DFT results

formula, symmetry, theory, remark, result
RhSc2O5, #31, r²SCAN, the magnetic order is undecided, maximum magnetic moment on an individual atom 0.43 μB; magnetisation μ0M 0.02 T; absolute spin polarisation at the Fermi level 13 %; energy of the lowest non-ferromagnetic order relative to the ferromagnetic state -1 meV per magnetic atom
V4CoLiO8, #216, r²SCAN, -, maximum magnetic moment on an individual atom 2.36 μB; magnetisation μ0M 0.33 T; absolute spin polarisation at the Fermi level 100 %; energy of the lowest non-ferromagnetic order relative to the ferromagnetic state -57 meV per magnetic atom
K4CoMo3O12, P-1, r²SCAN+U, -, maximum magnetic moment on an individual atom 2.54 μB; magnetisation μ0M 0.00 T; energy of the lowest non-ferromagnetic order relative to the ferromagnetic state -1 meV per magnetic atom
21R-Mn5Ca2Ba7O20, -, r²SCAN+U, -, maximum magnetic moment on an individual atom 2.56 μB; magnetisation μ0M 0.00 T; energy of the lowest non-ferromagnetic order relative to the ferromagnetic state -12 meV per magnetic atom
CoMn2Po3, #119, r²SCAN, -, maximum magnetic moment on an individual atom 4.41 μB; magnetisation μ0M 0.00 T; energy of the lowest non-ferromagnetic order relative to the ferromagnetic state -110.9 meV per magnetic atom
RuCuO4, #14, r²SCAN, -, maximum magnetic moment on an individual atom 0.75 μB; magnetisation μ0M 0.00 T; absolute spin polarisation at the Fermi level 0.00 %; energy of the lowest non-ferromagnetic order relative to the ferromagnetic state -30 meV per magnetic atom
CuPd3Ni4, #99, r²SCAN, the magnetic order is undecided, maximum magnetic moment on an individual atom 0.88 μB; magnetisation μ0M 0.40 T; absolute spin polarisation at the Fermi level 62 %; energy of the lowest non-ferromagnetic order relative to the ferromagnetic state 0.0 meV per magnetic atom
Ni3Ca, #166, r²SCAN, the magnetic order is undecided, maximum magnetic moment on an individual atom 0.51 μB; magnetisation μ0M 0.22 T; absolute spin polarisation at the Fermi level 53 %; energy of the lowest non-ferromagnetic order relative to the ferromagnetic state 3 meV per magnetic atom
Mn7Cu8YO16, #2, r²SCAN+U, the magnetic order is undecided, maximum magnetic moment on an individual atom 3.42 μB; magnetisation μ0M 0.12 T; energy of the lowest non-ferromagnetic order relative to the ferromagnetic state -18 meV per magnetic atom
SrCo2(PO4)2, P-3, r²SCAN+U, -, maximum magnetic moment on an individual atom 2.50 μB; magnetisation μ0M 0.00 T; energy of the lowest non-ferromagnetic order relative to the ferromagnetic state -2 meV per magnetic atom
Sn2Pd4K2Cs, #42, r²SCAN+rVV10, the magnetic order is undecided, maximum magnetic moment on an individual atom 0.06 μB; magnetisation μ0M 0.02 T; absolute spin polarisation at the Fermi level 5 %
RuFeP3, #31, r²SCAN+rVV10, -, maximum magnetic moment on an individual atom 1.13 μB; magnetisation μ0M 0.00 T; absolute spin polarisation at the Fermi level 19 %; energy of the lowest non-ferromagnetic order relative to the ferromagnetic state -60 meV per magnetic atom
Al4ZnFeMn9B10, #38, GGA-PBEsol, -, maximum magnetic moment on an individual atom 1.12 μB; magnetisation μ0M 0.00 T; absolute spin polarisation at the Fermi level 0.00 %; energy of the lowest non-ferromagnetic order relative to the ferromagnetic state -15 meV per magnetic atom
VAuCl6, #14, r²SCAN+U+rVV10, -, maximum magnetic moment on an individual atom 1.72 μB; magnetisation μ0M 0.00 T; energy of the lowest non-ferromagnetic order relative to the ferromagnetic state -6 meV per magnetic atom
V2MnO6, #15, r²SCAN+U, -, maximum magnetic moment on an individual atom 4.11 μB; magnetisation μ0M 0.46 T; energy of the lowest non-ferromagnetic order relative to the ferromagnetic state 3 meV per magnetic atom
Ti4Si, #2, r²SCAN, -, maximum magnetic moment on an individual atom 0.53 μB; magnetisation μ0M 0.00 T; absolute spin polarisation at the Fermi level 0.00 %
Sn6NbZr3Y6, #149, r²SCAN, the magnetic order is undecided, maximum magnetic moment on an individual atom 0.33 μB; magnetisation μ0M 0.00 T; absolute spin polarisation at the Fermi level 0.00 %
Li4Mn4CN2S, P4/mmm, r²SCAN, -, maximum magnetic moment on an individual atom 3.41 μB; magnetisation μ0M 0.00 T; energy of the lowest non-ferromagnetic order relative to the ferromagnetic state -450.4 meV per magnetic atom
BaCrS3, Immm, r²SCAN, -, maximum magnetic moment on an individual atom 1.45 μB; magnetisation μ0M 0.00 T; energy of the lowest non-ferromagnetic order relative to the ferromagnetic state -145 meV per magnetic atom
CsRbCd2MnTe4, Ima2, r²SCAN+rVV10, -, maximum magnetic moment on an individual atom 4.36 μB; magnetisation μ0M 0.00 T; energy of the lowest non-ferromagnetic order relative to the ferromagnetic state -6 meV per magnetic atom
InTiCo2, #194, r²SCAN, -, maximum magnetic moment on an individual atom 1.48 μB; magnetisation μ0M 0.00 T; absolute spin polarisation at the Fermi level 0.00 %
FeGaB, Cmcm, r²SCAN, -, maximum magnetic moment on an individual atom 1.82 μB; magnetisation μ0M 0.66 T; absolute spin polarisation at the Fermi level 9 %; energy of the lowest non-ferromagnetic order relative to the ferromagnetic state 48 meV per magnetic atom
ScCd2, Cmcm, r²SCAN, the magnetic order is undecided, maximum magnetic moment on an individual atom 0.24 μB; magnetisation μ0M 0.00 T; absolute spin polarisation at the Fermi level 0.00 %; energy of the lowest non-ferromagnetic order relative to the ferromagnetic state -4 meV per magnetic atom
Pt8Co5Li3, #123, r²SCAN, -, maximum magnetic moment on an individual atom 2.30 μB; magnetisation μ0M 0.71 T; absolute spin polarisation at the Fermi level 53 %; energy of the lowest non-ferromagnetic order relative to the ferromagnetic state 29 meV per magnetic atom